Computed values

r²SCAN run on La₉Sn₃C₂ [P-3m1, no. 164] finished: elastic shear modulus = 29.2 GPa, tensile modulus = 72.8 GPa, ν = 0.25, mass per unit volume = 6.58 g/cm³, bulk modulus B = 48.1 GPa, universal anisotropy index A^U = 0.02
r²SCAN run on La₃Ru₃Zn₈ [Immm, no. 71] finished: elastic shear modulus = 26.8 GPa, tensile modulus = 71.5 GPa, ν = 0.34, mass per unit volume = 7.75 g/cm³, bulk modulus B = 71.5 GPa, universal anisotropy index A^U = 1.2